Simulation summary

formula; space group; theory; result
monoclinic Sn2SiS4; P21/c; rev-vdW-DF2; "conventional cell volume 675.6 Å³; number of atoms in the cell 28"
tetragonal ScAuGaAl4; P4/mmm; OFR2; "conventional cell volume 122.6 Å³; number of formula units Z 1"